DFT results

With LDA, we obtain for NiSb2 in Pnnm a conventional cell volume (6 atoms) of 121.9 Å³ and a volume per atom of 20.32 Å³.